First-principles data

1. Sc$_2$Rh$_3$In$_2$ in R-3m: HSE12s volume of the unit cell (hexagonal axes, Z = 3) 380.9 Å³
2. BaLaAu$_4$ in P6/mmm: GGA-PBEsol cell volume (6 atoms) 152.9 Å³